With DFT (r2SCAN), we obtain for orthorhombic La₂Ti₂O₇ in Cmc2₁, No. 36 a volume of the unit cell (Z = 4) of 558.4 Å³.
With SCAN, we obtain for BiTe in Fm3̄m, No. 225 a volume of the unit cell (Z = 4) of 265.1 Å³ and a volume per atom of 33.14 Å³.
With SevenNet-0 (machine-learned potential), we obtain for SnCO₄ in C2, No. 5 a volume of the unit cell (24 atoms) of 338.9 Å³.
Calculations on CaCuRuGe₂ in I4̄m2, No. 119 with r²SCAN+rVV10 yield a volume of the unit cell of 173.5 Å³ and a number of formula units Z of 2.
With r²SCAN+D4, we obtain for tiemannite (HgSe) a volume of the unit cell of 233.6 Å³, a number of formula units Z of 4 and a volume per atom of 29.20 Å³.
With MACE-MPA-0 (machine-learned potential), we obtain for LiInPb₂O₆ in Pmm2, No. 25 a volume of the unit cell (Z = 1) of 155.5 Å³.
With vdW-DF-cx, we obtain for NaZnBi in F4̄3m, No. 216 a volume of the unit cell (Z = 4) of 302.4 Å³.
Calculations on Ca₂BiSbO₆ in R3, No. 146 with DFT (r2SCAN) yield a volume of the unit cell (hexagonal axes, Z = 3) of 421.5 Å³.
Calculations on D024 HfPd3 in P63/mmc with DFT (r2SCAN) yield a volume of the unit cell of 251.7 Å³ and a number of atoms in the cell of 16.
Calculations on PdBr₂ in Pa3̄, No. 205 with DFT (r2SCAN) yield a volume of the unit cell (Z = 4) of 272.5 Å³ and a volume per atom of 22.71 Å³.
With DFT (r2SCAN), we obtain for Li₁₄MnCuO₉ in P3, No. 143 a volume of the unit cell (25 atoms) of 227.0 Å³.
With vdW-DF3-opt2, we obtain for Ag₆CdGa in P4/mmm, No. 123 a volume of the unit cell (Z = 1) of 139.2 Å³.
With r²SCAN+rVV10, we obtain for Ac₄AlTe₃ in Pm3̄m, No. 221 a volume of the unit cell of 298.6 Å³ and a number of atoms in the cell of 8.
With r²SCAN+rVV10, we obtain for Ga2SO2(SO4)2F2 in Cm a volume of the unit cell (Z = 2) of 464.8 Å³.
Calculations on CAsF5N2OTe2 in P21/c with r²SCAN+D3(BJ) yield a volume of the unit cell of 771.1 Å³ and a number of atoms in the cell of 48.
Calculations on Ni₃ISn₂N in R3m, No. 160 with DFT (PBEsol) yield a volume of the unit cell (hexagonal axes) of 357.6 Å³ and a number of atoms in the cell of 21.
Calculations on TiZn₂Sn in P4/mmm, No. 123 with DFT (r2SCAN) yield a volume of the unit cell (Z = 1) of 66.20 Å³.
Calculations on Cs₂ThBr₆ in Fm3̄m, No. 225 with DFT (r2SCAN) yield a volume of the unit cell of 1449 Å³ and a number of atoms in the cell of 36.
With mBEEF, we obtain for A-La₂O₃ a volume of the unit cell of 81.87 Å³ and a number of formula units Z of 1.
With DFT (LDA), we obtain for rock-salt TaC a volume of the unit cell (Z = 4) of 86.00 Å³.
Calculations on Cr2IrAu5 in I4/mmm with hybrid DFT (HSE06) yield a volume of the unit cell (Z = 2) of 262.6 Å³.
Calculations on cubic NiO with hybrid DFT (HSE06) yield a volume of the unit cell of 72.80 Å³ and a number of atoms in the cell of 8.
With PET-OMat-S (machine-learned potential), we obtain for InB₆N₄As₃ in Imm2, No. 44 a volume of the unit cell of 290.6 Å³, a number of atoms in the cell of 28 and a volume per atom of 10.38 Å³.
With SevenNet-0 (machine-learned potential), we obtain for Li3POSe3 in Cm a volume of the unit cell (Z = 2) of 321.4 Å³ and a volume per atom of 20.09 Å³.